Computed values

| Compound | Space group | System | Functional | Remark | Result |
|---|---|---|---|---|---|
| SnP4O11 | P21/c | - | r2SCAN | - | convex hull distance ΔE_hull 44 meV per atom; crystal binding energy relative to isolated atoms 5.10 eV per atom; crystallographic density Dx 2.81 g cm⁻³; SOC-corrected formation energy -2.094 eV per atom |
| CaGa₂AlON₃ | P3m1 | temperature: 300 | Boltzmann equation in r2SCAN | - | average lattice thermal conductivity at 300 K from the Boltzmann transport equation with r2SCAN 47.13 W/(m·K); minimum over directions of the r2SCAN lattice thermal conductivity (LTC) at 300 K 33.2 W/(m·K); r2SCAN Boltzmann-transport lattice thermal conductivity anisotropy (highest/lowest direction) at 300 K 1.63; average relative linewidth ⟨Γ/ω⟩ at 300 K from the r2SCAN phonon Boltzmann equation 0.50 %; relative coherence contribution to the lattice thermal conductivity at 300 K (BTE, r2SCAN) 0.00 % |
| SrZrSe₃ | Pnma | - | r2SCAN+rVV10 | - | lattice contribution to the thermal conductivity at 300 K, maximized over direction (Boltzmann equation, r2SCAN functional) 2.99 W/(m·K) |
| Ca5Zn3 | P4/mmm | - | r2SCAN | - | ε2^inter(3 eV) 4.3; ε2^inter(5 eV) 3.5 |
| In₂O₃ | Pbcn | - | r2SCAN | - | splitting of the top two valence bands 0.00 eV |
| I4̄2d cadmium silicon arsenide (110) covered by I4̄2d magnesium germanium phosphide (110) | - | - | r2SCAN+rVV10 with dielectric-dependent hybrid r2SCAN band edges | not checked against measurements | Ev(MgGeP₂) - Ev(CdSiAs₂) -0.70 eV; Ec(MgGeP₂) - Ec(CdSiAs₂) 0.03 eV |
| B2 AuCd | Pm-3m | - | r2SCAN | - | small-sphere absorption in water over the 400–700 nm range 9.7 μm²/μm³; small-sphere absorption in water over the 700–1350 nm range 2.5 μm²/μm³ |
| Mn₄Fe₂GeSi | P4̄m2 | - | r2SCAN | doubtful | length of lattice vector a 4.057 Å; cell parameter along the c axis 5.758 Å; crystallographic density Dx 7.574 g cm⁻³; mean distance to the closest neighbouring atom 2.479 Å; distance from iron to the closest atom in its first coordination shell 2.472 Å; longest Fe–neighbour distance in the first coordination sphere 2.934 Å |